r²SCAN + spin-orbit coupling predicts that Na2PtC2 [P-3m1] (remark: The undoped crystal's own electrons and holes change the coefficient by 10 μV/K or more up to 10¹⁹ per cm³ at 300 K, up to 10²⁰ at 600 K and up to 10²⁰ at 900 K, and the second set's often at heavier doping and lower temperature too. Those values, of which some even have their sign reversed, hang on the gap, and on giving electrons and holes the same relaxation time. r2SCAN usually makes a gap too narrow. HSE06 gives these bands a gap of 0.62 eV) has an intrinsic thermopower at 300 K of -156 uV/K, an intrinsic thermopower at 600 K of -68 uV/K and an intrinsic thermopower at 900 K of -42 uV/K.
SevenNet-l3i5+D3(BJ) (machine-learned potential) predicts that CsNaHgO2 [I4mm] has a volume of 24 A^3/atom.
r2SCAN predicts that Ag2Al2SnS6 [C2/m] has a silver electric field gradient (Vzz) of -20.9 ×10²¹ V/m², a ηQ(Ag) of 0.01, an aluminum electric field gradient (Vzz) of 0.84 ×10²¹ V/m², a ηQ(Al) of 0.20, an Al quadrupolar coupling constant CQ (absolute value) of 2.97 MHz and a highest Al NQR frequency of 0.883 MHz.
r²SCAN+rVV10 predicts that K3Cu(CN)4 (potassium tetracyanidocuprate(I)) [R3c] has a K0 of 22 GPa.
r2SCAN predicts that V on a Cd2SeTe(110) substrate has an interfacial energy per unit area (γ_int) of 0.31 J/m².
HSE06 predicts that HfBi [P213] has a volume of 24 A^3/atom.
r²SCAN+rVV10 with HSE06 band edges predicts that the defect chalcopyrite ZnAl2Te4(100)/monoclinic Ga2O3(100) heterojunction has a valence-band offset (ZnAl2Te4 minus Ga2O3) of 1.71 eV and a conduction-band offset (ZnAl2Te4 minus Ga2O3) of -0.27 eV.
r²SCAN and r²SCAN+rVV10 predicts that CuCdAlTe3 [Cm] (remark: signs depend on the cell's orientation) has an EO coefficient r62 of 2.09 pm/V, an EO coefficient r23 of -1.78 pm/V, an EO coefficient r51 of 0.53 pm/V and an EO coefficient r13 of 0.26 pm/V.
HSE06 predicts that PbSc2Se4 [Pnma] has a theoretical energy gap of 2.0 eV.
r²SCAN and r²SCAN+rVV10 predicts that Tl2PbHfS4 [C2/c] has a static k value of 34.
r²SCAN+rVV10 predicts that the (101) C3H8Cl5N2NaO2Os surface [P-1] (H-terminated, with O beneath, from the bulk band edges) has a surface electron affinity χ of 5.0 eV.
r²SCAN+rVV10 predicts that Cs2CeU2Se6 [C2/m] has an electron DOS mass mde of 2.3 mₑ, an effective DOS Nc (T = 300 K) of 8.8e+19 per cm³, a splitting between the lowest CB and the next like-spin CB of 0.63 eV, an energy separation to the opposite-spin conduction band minimum of 1.03 eV, a mh of 5.4 mₑ and a valence band DOS mass of 6.0 mₑ.